Simulation summary

compound, method, remark, result
a-Si29B9.4Mg4.3O18.9N38.4, r²SCAN+rVV10, a learned potential made the glass, average BEC of B 2.08 e; average BEC of Mg 2.09 e; average BEC of N -2.23 e; average BEC of O -1.91 e; average BEC of Si 3.22 e
a-Ti11.2Ta10Nb9O69.8, r²SCAN+rVV10, a learned potential made the glass, average BEC of Nb 6.24 e; average BEC of O -2.56 e; average BEC of Ta 6.51 e; average BEC of Ti 5.20 e
amorphous Ta63Ga37 oxide, r²SCAN+rVV10, a learned potential made the glass, average BEC of Ga 3.28 e; average BEC of O -2.25 e; average BEC of Ta 5.67 e
amorphous Hf74Al19Si7 oxide, r²SCAN+rVV10, a learned potential made the glass, average BEC of Al 3.04 e; average BEC of Hf 4.92 e; average BEC of O -2.34 e; average BEC of Si 3.56 e